First-principles data

Crystal; Symmetry; Case; Theory; Remark; Result
La2Bi4O9; C2; holes; r²SCAN + SOC; -; "Seebeck coefficient S at T = 900 K and doping concentration 1e+18 cm⁻³ 719 uV/K; Seebeck coefficient S at T = 900 K and doping concentration 1e+19 cm⁻³ 520 uV/K; Seebeck coefficient S at T = 900 K and doping concentration 1e+20 cm⁻³ 321 uV/K; Seebeck coefficient S at T = 900 K and doping concentration 1e+21 cm⁻³ 115 uV/K"
YBi2InO6; P21/c; holes; HSE06 + SOC; -; "Seebeck coefficient S at T = 900 K and doping concentration 1e+18 cm⁻³ 817 uV/K; Seebeck coefficient S at T = 900 K and doping concentration 1e+19 cm⁻³ 619 uV/K; Seebeck coefficient S at T = 900 K and doping concentration 1e+20 cm⁻³ 420 uV/K; Seebeck coefficient S at T = 900 K and doping concentration 1e+21 cm⁻³ 219 uV/K"
Ba6Mg7F26; Immm; holes; HSE06 + SOC; The holes are so heavy that they may hop rather than move in bands, which the calculation assumes; "Seebeck coefficient S at T = 900 K and doping concentration 1e+18 cm⁻³ 805 uV/K; Seebeck coefficient S at T = 900 K and doping concentration 1e+19 cm⁻³ 607 uV/K; Seebeck coefficient S at T = 900 K and doping concentration 1e+20 cm⁻³ 409 uV/K; Seebeck coefficient S at T = 900 K and doping concentration 1e+21 cm⁻³ 213 uV/K"
Sr2Sb2O2Se3; C2/m; electrons; r²SCAN + SOC; The undoped crystal's own electrons and holes change the coefficient by 10 μV/K or more up to 10¹⁸ per cm³ at 900 K, and the second set's often at heavier doping and lower temperature too. Those values hang on the gap, and on giving electrons and holes the same relaxation time. r2SCAN usually makes a gap too narrow. HSE06 gives these bands a gap of 1.12 eV; "Seebeck coefficient S at T = 900 K and doping concentration 1e+18 cm⁻³ -518 uV/K; Seebeck coefficient S at T = 900 K and doping concentration 1e+19 cm⁻³ -462 uV/K; Seebeck coefficient S at T = 900 K and doping concentration 1e+20 cm⁻³ -272 uV/K; Seebeck coefficient S at T = 900 K and doping concentration 1e+21 cm⁻³ -112 uV/K"
Sr3Nb2O8; R-3m; holes; r²SCAN + SOC; -; "Seebeck coefficient S at T = 900 K and doping concentration 1e+18 cm⁻³ 865 uV/K; Seebeck coefficient S at T = 900 K and doping concentration 1e+19 cm⁻³ 666 uV/K; Seebeck coefficient S at T = 900 K and doping concentration 1e+20 cm⁻³ 468 uV/K; Seebeck coefficient S at T = 900 K and doping concentration 1e+21 cm⁻³ 270 uV/K"
sulphotsumoite (Bi3Te2S); -; holes; r²SCAN + SOC; The undoped crystal's own electrons and holes change the coefficient by 10 μV/K or more up to 10¹⁹ per cm³ at 300 K, up to 10²⁰ at 600 K and up to 10²⁰ at 900 K, and the second set's often at heavier doping and lower temperature too. Those values hang on the gap, and on giving electrons and holes the same relaxation time. r2SCAN usually makes a gap too narrow. HSE06 gives these bands a gap of 0.04 eV; Seebeck coefficient S at T = 900 K and doping concentration 1e+21 cm⁻³ 46 uV/K
ScPSe2S2; P-1; electrons; r²SCAN + SOC; -; "Seebeck coefficient S at T = 900 K and doping concentration 1e+18 cm⁻³ -668 uV/K; Seebeck coefficient S at T = 900 K and doping concentration 1e+19 cm⁻³ -470 uV/K; Seebeck coefficient S at T = 900 K and doping concentration 1e+20 cm⁻³ -273 uV/K; Seebeck coefficient S at T = 900 K and doping concentration 1e+21 cm⁻³ -91 uV/K"
Pt2TeSe3; C2/m; holes; HSE06 + SOC; -; "Seebeck coefficient S at T = 900 K and doping concentration 1e+18 cm⁻³ -106 uV/K; Seebeck coefficient S at T = 900 K and doping concentration 1e+19 cm⁻³ -61 uV/K; Seebeck coefficient S at T = 900 K and doping concentration 1e+20 cm⁻³ 184 uV/K; Seebeck coefficient S at T = 900 K and doping concentration 1e+21 cm⁻³ 76 uV/K"
MgZn3Se4; I-42m; electrons; r²SCAN + SOC; -; "Seebeck coefficient S at T = 900 K and doping concentration 1e+18 cm⁻³ -400 uV/K; Seebeck coefficient S at T = 900 K and doping concentration 1e+19 cm⁻³ -211 uV/K; Seebeck coefficient S at T = 900 K and doping concentration 1e+20 cm⁻³ -74 uV/K"
As2Se2S; C2/m; electrons; r²SCAN + SOC; The undoped crystal's own electrons and holes change the coefficient by 10 μV/K or more up to 10¹⁸ per cm³ at 900 K, and the second set's often at heavier doping and lower temperature too. Those values hang on the gap, and on giving electrons and holes the same relaxation time. r2SCAN usually makes a gap too narrow. HSE06 gives these bands a gap of 1.18 eV; "Seebeck coefficient S at T = 900 K and doping concentration 1e+18 cm⁻³ -483 uV/K; Seebeck coefficient S at T = 900 K and doping concentration 1e+19 cm⁻³ -371 uV/K; Seebeck coefficient S at T = 900 K and doping concentration 1e+20 cm⁻³ -193 uV/K; Seebeck coefficient S at T = 900 K and doping concentration 1e+21 cm⁻³ -79 uV/K"
BaY2MgO5; Immm; holes; r²SCAN + SOC; -; "Seebeck coefficient S at T = 900 K and doping concentration 1e+18 cm⁻³ 852 uV/K; Seebeck coefficient S at T = 900 K and doping concentration 1e+19 cm⁻³ 654 uV/K; Seebeck coefficient S at T = 900 K and doping concentration 1e+20 cm⁻³ 456 uV/K; Seebeck coefficient S at T = 900 K and doping concentration 1e+21 cm⁻³ 258 uV/K"
NaPO3NH3; P63; electrons; r²SCAN + SOC; -; "Seebeck coefficient S at T = 900 K and doping concentration 1e+18 cm⁻³ -549 uV/K; Seebeck coefficient S at T = 900 K and doping concentration 1e+19 cm⁻³ -352 uV/K; Seebeck coefficient S at T = 900 K and doping concentration 1e+20 cm⁻³ -168 uV/K"
Ba2SrTi2O7; I4/mmm; holes; HSE06 + SOC; -; "Seebeck coefficient S at T = 900 K and doping concentration 1e+18 cm⁻³ 886 uV/K; Seebeck coefficient S at T = 900 K and doping concentration 1e+19 cm⁻³ 688 uV/K; Seebeck coefficient S at T = 900 K and doping concentration 1e+20 cm⁻³ 490 uV/K; Seebeck coefficient S at T = 900 K and doping concentration 1e+21 cm⁻³ 291 uV/K"
orthorhombic LaScO3; Pnma; holes; HSE06 + SOC; -; "Seebeck coefficient S at T = 900 K and doping concentration 1e+18 cm⁻³ 848 uV/K; Seebeck coefficient S at T = 900 K and doping concentration 1e+19 cm⁻³ 650 uV/K; Seebeck coefficient S at T = 900 K and doping concentration 1e+20 cm⁻³ 452 uV/K; Seebeck coefficient S at T = 900 K and doping concentration 1e+21 cm⁻³ 257 uV/K"
Bi2ZnO4; C2/m; holes; HSE06 + SOC; -; "Seebeck coefficient S at T = 900 K and doping concentration 1e+18 cm⁻³ 699 uV/K; Seebeck coefficient S at T = 900 K and doping concentration 1e+19 cm⁻³ 501 uV/K; Seebeck coefficient S at T = 900 K and doping concentration 1e+20 cm⁻³ 310 uV/K; Seebeck coefficient S at T = 900 K and doping concentration 1e+21 cm⁻³ 160 uV/K"
MoO3; R3c; holes; r²SCAN + SOC; -; "Seebeck coefficient S at T = 900 K and doping concentration 1e+18 cm⁻³ 891 uV/K; Seebeck coefficient S at T = 900 K and doping concentration 1e+19 cm⁻³ 692 uV/K; Seebeck coefficient S at T = 900 K and doping concentration 1e+20 cm⁻³ 494 uV/K; Seebeck coefficient S at T = 900 K and doping concentration 1e+21 cm⁻³ 294 uV/K"